- Rh5Al6 (Immm): r²SCAN average volume per atom 14.1 Å3/atom
- Sr₄Te₃ (R3̄m), at a pressure of 1.5 GPa: PET-OMat-S+D3(BJ) (machine-learned potential) lowest zone-centre optic mode frequency (negative when imaginary) 43.33 1/cm
- La₄NiO₈ (Cmmm): r2SCAN+U ΔH_f -3.07 eV per atom
- LiNbAs₂O₇ (P1): r²SCAN distance to the convex hull 50 meV/atom, cohesive energy of the solid 5.01 eV per atom, calculated density 4.13 g/cc
- CsCdInCl₆ (P312): HSE theoretical minimum direct band gap 5.10 eV, theoretical energy gap including spin-orbit interaction 5.08 eV
- BeZn₃S₂Se₂ (R3m): GGA-PBEsol theoretical VBM–CBM gap 1.76 eV
- filled skutterudite SrRu₄Sb₁₂: r²SCAN vibrational free energy at 50 K 25 meV/atom, vibrational free energy at 100 K 20 meV/atom, vibrational free energy at 200 K -2 meV/atom, vibrational free energy at 298 K -36 meV/atom, vibrational free energy at 600 K -184 meV/atom, vibrational free energy at 1000 K -439 meV/atom
- Sn₄SbP₂ (R3̄m), Al atom occupying a Sn lattice site (Al_Sn) (6-fold site), 1 out of 16: r2SCAN+rVV10 electronic density of states near the Fermi level (within about 0.4 eV) 0.341 states/eV per atom
- α-Al2O3 (R-3c), N on O's site next to Zr on Al's site: HSE (remark: shallow levels aren't counted) q_min (most negative stable charge) -2 e
- TCP (Amm2): r²SCAN electron band mass 0.68 mₑ
- BeCd₃S₂Se₂ (R3m), (101̄0) biaxial strain, ε_∥ = +1%, ε_⊥ = 0: GGA-PBEsol lowest zone-centre optic mode frequency (negative when imaginary) 31.02 1/cm
- trigonal La₂O₂S (0001)/tetragonal Y₂Ge₂O₇ (100): r2SCAN+rVV10 with HSE06 band edges valence band offset ΔE_v (positive if lower in Y₂Ge₂O₇) 2.36 eV, conduction band offset ΔE_c (positive if lower in Y₂Ge₂O₇) 0.61 eV
- FeCo₈ (I4/mmm), double counting: fixed, bands: pbesol, kelvin: 600: PBEsol+DMFT at 600 K with a fixed double counting magnetic-ion character at the poorer band edge in DMFT, set to 0 if gapless or if a wide band determines the gap 0.00 %
- InSe (0001) (P6̄m2) on cubic GaAs (111)B: r2SCAN+rVV10 work of interfacial separation 0.351 J/m2, smallest cross-interface atomic separation 2.55 Å, interface dipole -0.544 eV
- orthorhombic SrNb₆O₁₆ (010) on cubic MgSe (100): r2SCAN+rVV10 work of interfacial separation 0.65 J/m2, smallest cross-interface atomic separation 1.97 Å, interface dipole 0.17 eV
- Pt₇In₃ (C2/m): SevenNet-0 (machine-learned potential) lowest zone-centre optic mode frequency (negative when imaginary) 37.17 1/cm